{"compound": "NbPtGe", "space_group": "#62", "method": "r²SCAN", "cell volume V (12 atoms) [Å³]": 192.4, "volume per atom [Å³]": 16.03}
{"compound": "chalcopyrite ZnSnN2", "space_group": "I-42d", "method": "optB88-vdW", "cell volume V (Z = 4) [Å³]": 226.4}